According to LDA, Al5As4Sb [I-4m2, #119] has a unit-cell volume of 470.1 Å³ and a number of formula units Z of 2.
At the PET-OMAD-S+D3(BJ) (machine-learned potential) level, Mo4SSe7 [Cm, #8] shows a unit cell volume of 441.2 Å³ and a number of formula units Z of 2.
At the r2SCAN level, V6PtSi [Pm-3, #200] shows a cell volume (8 atoms) of 106.4 Å³.
According to r2SCAN, Ga2STe2 [Imm2, #44] has a unit-cell volume of 292.5 Å³ and a number of formula units Z of 2.
According to PW91, MnPd [R-3m, #166] (remark: not the ground state) has a conventional cell volume (hexagonal axes, 6 atoms) of 91.98 Å³.
At the PBEsol level, TiWMo4Cr2C8 [Fmm2, #42] shows a unit-cell volume (Z = 4) of 621.7 Å³.
According to PBE+U, Eu2IrZn3 [P63/mmc, #194] has a unit cell volume (Z = 2) of 249.1 Å³.
According to TM, CsTlO2 [R-3m, #166] has a conventional cell volume (hexagonal axes, Z = 3) of 219.1 Å³.